Calculated properties

Calculations on tetragonal AgMnSeF2 (P4/mmm) with DFT (r2SCAN) yield an interband contribution to ε_2 at 3 eV of 0.65 and an interband contribution to ε_2 at 5 eV of 4.0.